Calculations on Rh₂In₂Sn (P-3m1) ((0001) plane strained biaxially by -1.5%) with PBEsol+DMFT yield a maximum dynamically screened moment of a d shell in the paramagnetic state of 0.041 μB, a largest equal-time local magnetic moment of any d shell of 1.127 μB and a quasiparticle mass enhancement of 1.073. Calculations on Co₈FeAg (P2/m) (superlattice with 1/1 periodicity) with PBEsol+DMFT yield a maximum dynamically screened moment of a d shell in the paramagnetic state of 2.261 μB and a largest equal-time local magnetic moment of any d shell of 2.589 μB. With PBEsol+DMFT, we obtain for Ni2Pd8Ga (C2/m) a maximum dynamically screened moment of a d shell in the paramagnetic state of 0.785 μB and a largest equal-time local magnetic moment of any d shell of 1.053 μB. With PBEsol+DMFT, we obtain for L12 Fe₃Ge a maximum dynamically screened moment of a d shell in the paramagnetic state of 1.755 μB and a largest equal-time local magnetic moment of any d shell of 2.312 μB. Calculations on Sc₃Pd₂Ru (P4/mmm) with PBEsol+DMFT yield a maximum dynamically screened moment of a d shell in the paramagnetic state of 0.064 μB, a largest equal-time local magnetic moment of any d shell of 1.427 μB and a quasiparticle mass enhancement of 1.024. Calculations on Ni17Si (P-6m2) (far pair) with PBEsol+DMFT yield a maximum dynamically screened moment of a d shell in the paramagnetic state of 0.322 μB and a largest equal-time local magnetic moment of any d shell of 1.043 μB. With PBEsol+DMFT, we obtain for PdPt₆Au₂In₃ (P3m1) a maximum dynamically screened moment of a d shell in the paramagnetic state of 0.016 μB, a largest equal-time local magnetic moment of any d shell of 0.748 μB and a quasiparticle mass enhancement of 1.008. Calculations on BaAg2CuF8 (I-4) (at 15 GPa) with PBEsol+DMFT yield a maximum dynamically screened moment of a d shell in the paramagnetic state of 0.974 μB and a largest equal-time local magnetic moment of any d shell of 0.990 μB. With PBEsol+DMFT, we obtain for TiVCo₂Bi₂ (P-4m2) a maximum dynamically screened moment of a d shell in the paramagnetic state of 1.416 μB, a largest equal-time local magnetic moment of any d shell of 2.337 μB and a quasiparticle mass enhancement of 2.113. Calculations on AuCoPd₂As₂ (P-4m2) with PBEsol+DMFT yield a maximum dynamically screened moment of a d shell in the paramagnetic state of 0.602 μB, a largest equal-time local magnetic moment of any d shell of 1.546 μB and a quasiparticle mass enhancement of 1.508. With PBEsol+DMFT, we obtain for CrB-type nickel monoboride a maximum dynamically screened moment of a d shell in the paramagnetic state of 0.038 μB, a largest equal-time local magnetic moment of any d shell of 1.054 μB and a quasiparticle mass enhancement of 1.166. Calculations on Co₃CuAl₃ (R3m) (uniaxial [0001] strain of +1.5%) with PBEsol+DMFT yield a maximum dynamically screened moment of a d shell in the paramagnetic state of 1.100 μB, a largest equal-time local magnetic moment of any d shell of 1.701 μB and a quasiparticle mass enhancement of 2.460. With PBEsol+DMFT, we obtain for Pt5PdZn4 (P4/mmm) a maximum dynamically screened moment of a d shell in the paramagnetic state of 0.054 μB, a largest equal-time local magnetic moment of any d shell of 0.746 μB and a quasiparticle mass enhancement of 1.031. With PBEsol+DMFT, we obtain for Co7Sn (Fm-3m) (+2.4% uniaxial strain along [110]) a maximum dynamically screened moment of a d shell in the paramagnetic state of 0.964 μB, a largest equal-time local magnetic moment of any d shell of 1.707 μB and a quasiparticle mass enhancement of 2.163. Calculations on V₃FeCo₄ (I4/mmm) (at a pressure of 7.5 GPa) with PBEsol+DMFT yield a maximum dynamically screened moment of a d shell in the paramagnetic state of 0.661 μB, a largest equal-time local magnetic moment of any d shell of 1.881 μB and a quasiparticle mass enhancement of 1.533. With PBEsol+DMFT, we obtain for a (001)-cut slab of silver nickelate (film thickness ~7 Å, plane indexed on the ordered lattice) a maximum dynamically screened moment of a d shell in the paramagnetic state of 1.175 μB and a largest equal-time local magnetic moment of any d shell of 1.531 μB. With PBEsol+DMFT, we obtain for TiPH (F-43m) a maximum dynamically screened moment of a d shell in the paramagnetic state of 0.151 μB, a largest equal-time local magnetic moment of any d shell of 1.546 μB and a quasiparticle mass enhancement of 1.172. Calculations on VSn₂TaTe₇Se (Pm) (at a pressure of 8 GPa) with PBEsol+DMFT yield a maximum dynamically screened moment of a d shell in the paramagnetic state of 0.966 μB, a largest equal-time local magnetic moment of any d shell of 2.122 μB and a quasiparticle mass enhancement of 1.439. With PBEsol+DMFT, we obtain for LaCoNiP₂ (I-4m2) a maximum dynamically screened moment of a d shell in the paramagnetic state of 0.434 μB, a largest equal-time local magnetic moment of any d shell of 1.438 μB and a quasiparticle mass enhancement of 1.419. With PBEsol+DMFT, we obtain for the (1 0 0) CoPtCu surface (I4mm) (5.3 Å thick film) a maximum dynamically screened moment of a d shell in the paramagnetic state of 1.717 μB, a largest equal-time local magnetic moment of any d shell of 1.928 μB and a quasiparticle mass enhancement of 3.670. With PBEsol+DMFT, we obtain for nickel oxalate (P2₁/c) a maximum dynamically screened moment of a d shell in the paramagnetic state of 1.877 μB and a largest equal-time local magnetic moment of any d shell of 1.911 μB. With PBEsol+DMFT, we obtain for Rb₂LiCrI₆ (P-3m1) ((0001) plane strained biaxially by -1.5%) a maximum dynamically screened moment of a d shell in the paramagnetic state of 3.328 μB and a largest equal-time local magnetic moment of any d shell of 3.514 μB. Calculations on the neutral point defect V_Pt (site 1 of 4) in Nb₂Pt₉Al (P4/mmm) (24-atom simulation cell) with PBEsol+DMFT yield a maximum dynamically screened moment of a d shell in the paramagnetic state of 0.164 μB and a largest equal-time local magnetic moment of any d shell of 1.704 μB. With PBEsol+DMFT, we obtain for Zr₂IrNiGe₄ (Pm) a maximum dynamically screened moment of a d shell in the paramagnetic state of 0.034 μB, a largest equal-time local magnetic moment of any d shell of 1.009 μB and a quasiparticle mass enhancement of 1.026. With PBEsol+DMFT, we obtain for Mo3S2Se3Te (Cm) a maximum dynamically screened moment of a d shell in the paramagnetic state of 0.070 μB and a largest equal-time local magnetic moment of any d shell of 1.757 μB. Calculations on Co₇Pb (I4/mmm) with PBEsol+DMFT yield a maximum dynamically screened moment of a d shell in the paramagnetic state of 0.799 μB, a largest equal-time local magnetic moment of any d shell of 1.617 μB and a quasiparticle mass enhancement of 2.326. With PBEsol+DMFT, we obtain for ScCoSiC (Pmc21) a maximum dynamically screened moment of a d shell in the paramagnetic state of 0.180 μB, a largest equal-time local magnetic moment of any d shell of 1.404 μB and a quasiparticle mass enhancement of 1.249. With PBEsol+DMFT, we obtain for TiZr2S3Se3 (P3m1) a maximum dynamically screened moment of a d shell in the paramagnetic state of 0.041 μB and a largest equal-time local magnetic moment of any d shell of 1.431 μB. With PBEsol+DMFT, we obtain for infinite-layer LaNiO₂ a maximum dynamically screened moment of a d shell in the paramagnetic state of 0.811 μB and a largest equal-time local magnetic moment of any d shell of 1.082 μB. With PBEsol+DMFT, we obtain for FeIr3 (R-3m) a maximum dynamically screened moment of a d shell in the paramagnetic state of 1.138 μB, a largest equal-time local magnetic moment of any d shell of 2.166 μB and a quasiparticle mass enhancement of 1.594. With PBEsol+DMFT, we obtain for FePt₆Cu (P4/mmm) a maximum dynamically screened moment of a d shell in the paramagnetic state of 2.888 μB and a largest equal-time local magnetic moment of any d shell of 3.041 μB. With PBEsol+DMFT, we obtain for Cu2NiPd4 (C2/m) a maximum dynamically screened moment of a d shell in the paramagnetic state of 0.845 μB and a largest equal-time local magnetic moment of any d shell of 1.046 μB.